Computed values

compound	symmetry	system	theory	result
Hf<sub>0.625</sub>Sn<sub>0.375</sub>O<sub>2</sub>	Pbcn	randomly mixed alloy	HSE06	energy of the lowest conduction band near the k-point (0.04, 0, 0.16) above the valence-band top 5.26 eV
Mo<sub>0.25</sub>W<sub>0.75</sub>Se<sub>2</sub>	P6<sub>3</sub>/mmc	randomly mixed alloy	HSE06	band gap from the valence band maximum to the conduction band edge at K 1.67 eV